GaPt₂Ti₂Sb (space group #122) by r2SCAN (remark: without LO-TO splitting) -> top optical phonon 286 cm⁻¹
NbW₄Ta₂ (space group #166) by r2SCAN (remark: without LO-TO splitting) -> top optical phonon 246 cm⁻¹